First-principles data

LaBS3 [Pna21], holes by HSE06 with spin–orbit coupling => Seebeck coefficient S at T = 900 K and doping concentration 1e+18 cm⁻³ 817 uV/K, Seebeck coefficient S at T = 900 K and doping concentration 1e+19 cm⁻³ 619 uV/K, Seebeck coefficient S at T = 900 K and doping concentration 1e+20 cm⁻³ 420 uV/K, Seebeck coefficient S at T = 900 K and doping concentration 1e+21 cm⁻³ 221 uV/K
hafnium disulfate [Pnma, #62], hole carriers by r²SCAN with spin–orbit coupling (remark: The holes are so heavy that they may hop rather than move in bands, which the calculation assumes) => Seebeck coefficient S at T = 900 K and doping concentration 1e+18 cm⁻³ 870 uV/K, Seebeck coefficient S at T = 900 K and doping concentration 1e+19 cm⁻³ 672 uV/K, Seebeck coefficient S at T = 900 K and doping concentration 1e+20 cm⁻³ 473 uV/K, Seebeck coefficient S at T = 900 K and doping concentration 1e+21 cm⁻³ 275 uV/K
Ba₂BiScO₅ [Cmc2₁, #36], electron carriers by HSE06 with spin–orbit coupling => Seebeck coefficient S at T = 900 K and doping concentration 1e+18 cm⁻³ -717 uV/K, Seebeck coefficient S at T = 900 K and doping concentration 1e+19 cm⁻³ -518 uV/K, Seebeck coefficient S at T = 900 K and doping concentration 1e+20 cm⁻³ -320 uV/K, Seebeck coefficient S at T = 900 K and doping concentration 1e+21 cm⁻³ -121 uV/K
MgIn₂SnO₆ [R3, #146], electron carriers by r²SCAN with spin–orbit coupling => Seebeck coefficient S at T = 900 K and doping concentration 1e+18 cm⁻³ -460 uV/K, Seebeck coefficient S at T = 900 K and doping concentration 1e+19 cm⁻³ -266 uV/K, Seebeck coefficient S at T = 900 K and doping concentration 1e+20 cm⁻³ -103 uV/K
BaCu₂GeS₄ [P3₁21, #152], electron carriers by HSE06 with spin–orbit coupling => Seebeck coefficient S at T = 900 K and doping concentration 1e+18 cm⁻³ -648 uV/K, Seebeck coefficient S at T = 900 K and doping concentration 1e+19 cm⁻³ -450 uV/K, Seebeck coefficient S at T = 900 K and doping concentration 1e+20 cm⁻³ -257 uV/K, Seebeck coefficient S at T = 900 K and doping concentration 1e+21 cm⁻³ -89 uV/K
Ba₂ZnS₃ [Pnma, #62], electron carriers by r²SCAN with spin–orbit coupling => Seebeck coefficient S at T = 900 K and doping concentration 1e+18 cm⁻³ -592 uV/K, Seebeck coefficient S at T = 900 K and doping concentration 1e+19 cm⁻³ -394 uV/K, Seebeck coefficient S at T = 900 K and doping concentration 1e+20 cm⁻³ -206 uV/K, Seebeck coefficient S at T = 900 K and doping concentration 1e+21 cm⁻³ -73 uV/K
Ba3Ti2O7 [I4/mmm], holes by r²SCAN with spin–orbit coupling => Seebeck coefficient S at T = 900 K and doping concentration 1e+18 cm⁻³ 891 uV/K, Seebeck coefficient S at T = 900 K and doping concentration 1e+19 cm⁻³ 692 uV/K, Seebeck coefficient S at T = 900 K and doping concentration 1e+20 cm⁻³ 494 uV/K, Seebeck coefficient S at T = 900 K and doping concentration 1e+21 cm⁻³ 295 uV/K
alpha-silver antimony disulfide [C2/c, #15], electron carriers by HSE06 with spin–orbit coupling => Seebeck coefficient S at T = 900 K and doping concentration 1e+18 cm⁻³ -650 uV/K, Seebeck coefficient S at T = 900 K and doping concentration 1e+19 cm⁻³ -452 uV/K, Seebeck coefficient S at T = 900 K and doping concentration 1e+20 cm⁻³ -256 uV/K, Seebeck coefficient S at T = 900 K and doping concentration 1e+21 cm⁻³ -82 uV/K
HgZnTe2 [I-42d], electrons by HSE06 with spin–orbit coupling => Seebeck coefficient S at T = 900 K and doping concentration 1e+18 cm⁻³ -305 uV/K, Seebeck coefficient S at T = 900 K and doping concentration 1e+19 cm⁻³ -140 uV/K
CaZnAsF [P4/nmm, #129], hole carriers by HSE06 with spin–orbit coupling => Seebeck coefficient S at T = 900 K and doping concentration 1e+18 cm⁻³ 728 uV/K, Seebeck coefficient S at T = 900 K and doping concentration 1e+19 cm⁻³ 529 uV/K, Seebeck coefficient S at T = 900 K and doping concentration 1e+20 cm⁻³ 332 uV/K, Seebeck coefficient S at T = 900 K and doping concentration 1e+21 cm⁻³ 137 uV/K
HgZn₂Te₃ [Cc, #9], hole carriers by HSE06 with spin–orbit coupling => Seebeck coefficient S at T = 900 K and doping concentration 1e+18 cm⁻³ 597 uV/K, Seebeck coefficient S at T = 900 K and doping concentration 1e+19 cm⁻³ 401 uV/K, Seebeck coefficient S at T = 900 K and doping concentration 1e+20 cm⁻³ 213 uV/K, Seebeck coefficient S at T = 900 K and doping concentration 1e+21 cm⁻³ 74 uV/K
TaO2 [I41/a], holes by r²SCAN with spin–orbit coupling (remark: The undoped crystal's own electrons and holes change the coefficient by 10 μV/K or more up to 10¹⁹ per cm³ at 600 K and up to 10²⁰ at 900 K, and the second set's often at heavier doping and lower temperature too. Those values, of which some even have their sign reversed, hang on the gap, and on giving electrons and holes the same relaxation time. r2SCAN usually makes a gap too narrow. HSE06 gives these bands a gap of 1.32 eV; The holes are so heavy that they may hop rather than move in bands, which the calculation assumes) => Seebeck coefficient S at T = 900 K and doping concentration 1e+18 cm⁻³ -212 uV/K, Seebeck coefficient S at T = 900 K and doping concentration 1e+19 cm⁻³ -143 uV/K, Seebeck coefficient S at T = 900 K and doping concentration 1e+20 cm⁻³ 300 uV/K, Seebeck coefficient S at T = 900 K and doping concentration 1e+21 cm⁻³ 254 uV/K
Hf₂RuPdSb₂ [I4̄2d, #122], electron carriers by HSE06 with spin–orbit coupling => Seebeck coefficient S at T = 900 K and doping concentration 1e+18 cm⁻³ -607 uV/K, Seebeck coefficient S at T = 900 K and doping concentration 1e+19 cm⁻³ -460 uV/K, Seebeck coefficient S at T = 900 K and doping concentration 1e+20 cm⁻³ -268 uV/K, Seebeck coefficient S at T = 900 K and doping concentration 1e+21 cm⁻³ -111 uV/K
strontium hexafluoroaurate(V) [P4̄m2, #115], hole carriers by r²SCAN with spin–orbit coupling => Seebeck coefficient S at T = 900 K and doping concentration 1e+18 cm⁻³ 811 uV/K, Seebeck coefficient S at T = 900 K and doping concentration 1e+19 cm⁻³ 612 uV/K, Seebeck coefficient S at T = 900 K and doping concentration 1e+20 cm⁻³ 414 uV/K, Seebeck coefficient S at T = 900 K and doping concentration 1e+21 cm⁻³ 215 uV/K
BaZn(BO₃)F [P6̄, #174], hole carriers by HSE06 with spin–orbit coupling => Seebeck coefficient S at T = 900 K and doping concentration 1e+18 cm⁻³ 840 uV/K, Seebeck coefficient S at T = 900 K and doping concentration 1e+19 cm⁻³ 642 uV/K, Seebeck coefficient S at T = 900 K and doping concentration 1e+20 cm⁻³ 444 uV/K, Seebeck coefficient S at T = 900 K and doping concentration 1e+21 cm⁻³ 249 uV/K
Sr₅CaAl₂O₈F₂ [Fmm2, #42], hole carriers by HSE06 with spin–orbit coupling => Seebeck coefficient S at T = 900 K and doping concentration 1e+18 cm⁻³ 783 uV/K, Seebeck coefficient S at T = 900 K and doping concentration 1e+19 cm⁻³ 584 uV/K, Seebeck coefficient S at T = 900 K and doping concentration 1e+20 cm⁻³ 386 uV/K, Seebeck coefficient S at T = 900 K and doping concentration 1e+21 cm⁻³ 190 uV/K
half-Heusler lithium zinc arsenide, electron carriers by HSE06 with spin–orbit coupling => Seebeck coefficient S at T = 900 K and doping concentration 1e+18 cm⁻³ -581 uV/K, Seebeck coefficient S at T = 900 K and doping concentration 1e+19 cm⁻³ -385 uV/K, Seebeck coefficient S at T = 900 K and doping concentration 1e+20 cm⁻³ -201 uV/K, Seebeck coefficient S at T = 900 K and doping concentration 1e+21 cm⁻³ -76 uV/K
La5GaTe8 [I-4], electrons by r²SCAN with spin–orbit coupling (remark: The undoped crystal's own electrons and holes change the coefficient by 10 μV/K or more up to 10¹⁸ per cm³ at 900 K, and the second set's often at heavier doping and lower temperature too. Those values hang on the gap, and on giving electrons and holes the same relaxation time. r2SCAN usually makes a gap too narrow. HSE06 gives these bands a gap of 1.38 eV) => Seebeck coefficient S at T = 900 K and doping concentration 1e+18 cm⁻³ -637 uV/K, Seebeck coefficient S at T = 900 K and doping concentration 1e+19 cm⁻³ -475 uV/K, Seebeck coefficient S at T = 900 K and doping concentration 1e+20 cm⁻³ -290 uV/K, Seebeck coefficient S at T = 900 K and doping concentration 1e+21 cm⁻³ -149 uV/K
Ba₂GeSe₄ [P2₁/m, #11], electron carriers by HSE06 with spin–orbit coupling => Seebeck coefficient S at T = 900 K and doping concentration 1e+18 cm⁻³ -625 uV/K, Seebeck coefficient S at T = 900 K and doping concentration 1e+19 cm⁻³ -428 uV/K, Seebeck coefficient S at T = 900 K and doping concentration 1e+20 cm⁻³ -238 uV/K, Seebeck coefficient S at T = 900 K and doping concentration 1e+21 cm⁻³ -76 uV/K
Cd₃O₂Cl₂ [P2₁/c, #14], hole carriers by HSE06 with spin–orbit coupling => Seebeck coefficient S at T = 900 K and doping concentration 1e+18 cm⁻³ 788 uV/K, Seebeck coefficient S at T = 900 K and doping concentration 1e+19 cm⁻³ 589 uV/K, Seebeck coefficient S at T = 900 K and doping concentration 1e+20 cm⁻³ 392 uV/K, Seebeck coefficient S at T = 900 K and doping concentration 1e+21 cm⁻³ 203 uV/K
Bi₂Al₄O₉ [Pbam, #55], electron carriers by r²SCAN with spin–orbit coupling => Seebeck coefficient S at T = 900 K and doping concentration 1e+18 cm⁻³ -607 uV/K, Seebeck coefficient S at T = 900 K and doping concentration 1e+19 cm⁻³ -410 uV/K, Seebeck coefficient S at T = 900 K and doping concentration 1e+20 cm⁻³ -222 uV/K, Seebeck coefficient S at T = 900 K and doping concentration 1e+21 cm⁻³ -88 uV/K
TiAsTe [Immm, #71], hole carriers by HSE06 with spin–orbit coupling => Seebeck coefficient S at T = 900 K and doping concentration 1e+18 cm⁻³ 4 uV/K, Seebeck coefficient S at T = 900 K and doping concentration 1e+19 cm⁻³ 5 uV/K, Seebeck coefficient S at T = 900 K and doping concentration 1e+20 cm⁻³ 14 uV/K, Seebeck coefficient S at T = 900 K and doping concentration 1e+21 cm⁻³ 56 uV/K
IrPTe [Pbca, #61], hole carriers by r²SCAN with spin–orbit coupling (remark: The undoped crystal's own electrons and holes change the coefficient by 10 μV/K or more up to 10¹⁸ per cm³ at 900 K, and the second set's often at heavier doping and lower temperature too. Those values hang on the gap, and on giving electrons and holes the same relaxation time. r2SCAN usually makes a gap too narrow. HSE06 gives these bands a gap of 1.54 eV) => Seebeck coefficient S at T = 900 K and doping concentration 1e+18 cm⁻³ 597 uV/K, Seebeck coefficient S at T = 900 K and doping concentration 1e+19 cm⁻³ 497 uV/K, Seebeck coefficient S at T = 900 K and doping concentration 1e+20 cm⁻³ 302 uV/K, Seebeck coefficient S at T = 900 K and doping concentration 1e+21 cm⁻³ 116 uV/K
lithium tetrachlorogallate [P2₁/c, #14], hole carriers by HSE06 with spin–orbit coupling (remark: The holes are so heavy that they may hop rather than move in bands, which the calculation assumes) => Seebeck coefficient S at T = 900 K and doping concentration 1e+18 cm⁻³ 837 uV/K, Seebeck coefficient S at T = 900 K and doping concentration 1e+19 cm⁻³ 638 uV/K, Seebeck coefficient S at T = 900 K and doping concentration 1e+20 cm⁻³ 440 uV/K, Seebeck coefficient S at T = 900 K and doping concentration 1e+21 cm⁻³ 243 uV/K
Ag₂Cu₂TiS₄ [I4̄2m, #121], hole carriers by HSE06 with spin–orbit coupling => Seebeck coefficient S at T = 900 K and doping concentration 1e+18 cm⁻³ 770 uV/K, Seebeck coefficient S at T = 900 K and doping concentration 1e+19 cm⁻³ 572 uV/K, Seebeck coefficient S at T = 900 K and doping concentration 1e+20 cm⁻³ 375 uV/K, Seebeck coefficient S at T = 900 K and doping concentration 1e+21 cm⁻³ 187 uV/K
BaP₈ [P1̄, #2], hole carriers by r²SCAN with spin–orbit coupling (remark: The undoped crystal's own electrons and holes change the coefficient by 10 μV/K or more up to 10¹⁸ per cm³ at 900 K, and the second set's often at heavier doping and lower temperature too. Those values hang on the gap, and on giving electrons and holes the same relaxation time. r2SCAN usually makes a gap too narrow. HSE06 gives these bands a gap of 1.44 eV) => Seebeck coefficient S at T = 900 K and doping concentration 1e+18 cm⁻³ 467 uV/K, Seebeck coefficient S at T = 900 K and doping concentration 1e+19 cm⁻³ 474 uV/K, Seebeck coefficient S at T = 900 K and doping concentration 1e+20 cm⁻³ 279 uV/K, Seebeck coefficient S at T = 900 K and doping concentration 1e+21 cm⁻³ 88 uV/K
Sr₃In₂O₆ [I4/mmm, #139], electron carriers by r²SCAN with spin–orbit coupling => Seebeck coefficient S at T = 900 K and doping concentration 1e+18 cm⁻³ -517 uV/K, Seebeck coefficient S at T = 900 K and doping concentration 1e+19 cm⁻³ -322 uV/K, Seebeck coefficient S at T = 900 K and doping concentration 1e+20 cm⁻³ -146 uV/K
half-Heusler titanium cobalt antimonide, electron carriers by HSE06 with spin–orbit coupling => Seebeck coefficient S at T = 900 K and doping concentration 1e+18 cm⁻³ -761 uV/K, Seebeck coefficient S at T = 900 K and doping concentration 1e+19 cm⁻³ -583 uV/K, Seebeck coefficient S at T = 900 K and doping concentration 1e+20 cm⁻³ -386 uV/K, Seebeck coefficient S at T = 900 K and doping concentration 1e+21 cm⁻³ -196 uV/K
Ag₅(PO₄)Te [P4/nmm, #129], hole carriers by r²SCAN with spin–orbit coupling (remark: The undoped crystal's own electrons and holes change the coefficient by 10 μV/K or more up to 10¹⁹ per cm³ at 900 K, and the second set's often at heavier doping and lower temperature too. Those values hang on the gap, and on giving electrons and holes the same relaxation time. r2SCAN usually makes a gap too narrow. HSE06 gives these bands a gap of 1.37 eV) => Seebeck coefficient S at T = 900 K and doping concentration 1e+18 cm⁻³ 251 uV/K, Seebeck coefficient S at T = 900 K and doping concentration 1e+19 cm⁻³ 497 uV/K, Seebeck coefficient S at T = 900 K and doping concentration 1e+20 cm⁻³ 316 uV/K, Seebeck coefficient S at T = 900 K and doping concentration 1e+21 cm⁻³ 135 uV/K
sodium hexafluoroarsenate(V) [Fm3̄m, #225], hole carriers by HSE06 with spin–orbit coupling (remark: The holes are so heavy that they may hop rather than move in bands, which the calculation assumes) => Seebeck coefficient S at T = 900 K and doping concentration 1e+18 cm⁻³ 911 uV/K, Seebeck coefficient S at T = 900 K and doping concentration 1e+19 cm⁻³ 713 uV/K, Seebeck coefficient S at T = 900 K and doping concentration 1e+20 cm⁻³ 514 uV/K, Seebeck coefficient S at T = 900 K and doping concentration 1e+21 cm⁻³ 315 uV/K
scandium sesquiselenide [R3̄, #148], hole carriers by r²SCAN with spin–orbit coupling (remark: The undoped crystal's own electrons and holes change the coefficient by 10 μV/K or more up to 10¹⁸ per cm³ at 900 K, and the second set's often at heavier doping and lower temperature too. Those values hang on the gap, and on giving electrons and holes the same relaxation time. r2SCAN usually makes a gap too narrow. HSE06 gives these bands a gap of 1.68 eV) => Seebeck coefficient S at T = 900 K and doping concentration 1e+18 cm⁻³ 584 uV/K, Seebeck coefficient S at T = 900 K and doping concentration 1e+19 cm⁻³ 406 uV/K, Seebeck coefficient S at T = 900 K and doping concentration 1e+20 cm⁻³ 223 uV/K, Seebeck coefficient S at T = 900 K and doping concentration 1e+21 cm⁻³ 94 uV/K
hexagonal Pd₂Ge [P6̄2m, #189], electron carriers by r²SCAN with spin–orbit coupling (remark: The undoped crystal's own electrons and holes change the coefficient by 10 μV/K or more up to 10²¹ per cm³ at 300 K, up to 10²¹ at 600 K and up to 10²¹ at 900 K, and the second set's often at heavier doping and lower temperature too. Those values, of which some even have their sign reversed, hang on the overlap, and on giving electrons and holes the same relaxation time. HSE06 gives these bands no gap) => Seebeck coefficient S at T = 900 K and doping concentration 1e+18 cm⁻³ 10 uV/K, Seebeck coefficient S at T = 900 K and doping concentration 1e+19 cm⁻³ 10 uV/K, Seebeck coefficient S at T = 900 K and doping concentration 1e+20 cm⁻³ 10 uV/K, Seebeck coefficient S at T = 900 K and doping concentration 1e+21 cm⁻³ 9 uV/K